* FeVF8 (P21): r2SCAN+rVV10 cell volume 266.8 Å³, number of formula units Z 2
* MnPt5 (Cmmm): r2SCAN unit cell volume (Z = 2) 181.2 Å³